r2SCAN+U run on CaNiPd3O8 (space group R-3m), at 300 K finished: grain-interior phonon thermal conductivity parallel to a at 100 nm grain size = 14 W m-1 K-1, κL along b in a single 100 nm grain = 14 W m-1 K-1, c-axis lattice thermal conductivity of a single 100 nm grain = 2.8 W m-1 K-1
r²SCAN run on elpasolite F6NaRb2Y (space group Fm-3m), (111) surface, top layer a half-occupied layer of Na, then RbF3, from the bulk band edges finished: surface ionisation energy = 7.0 eV
r2SCAN+rVV10 run on melt-quenched amorphous Te-Ge (44 at.% Ge, balance Te) (remark: a learned potential made the glass; its conductivities tend to be high) finished: minimum thermal conductivity at 300 K (Cahill-Pohl model) = 0.29 W m-1 K-1, Cahill-Pohl minimum thermal conductivity at high temperature = 0.29 W m-1 K-1, speed of sound (longitudinal) = 2.47 km/s, shear-wave velocity VS = 1.38 km/s
r2SCAN+DMFT at 600 K with a fixed double counting run on LiCo2Ni5 (space group Fmm2) finished: relative DMFT spectral weight of the magnetic ions at the poorer gap edge (taken as 0 for no gap or a gap set by a wide band) = 0.00 %, DMFT average long-lived local moment per Co atom = 0.83 Bohr magnetons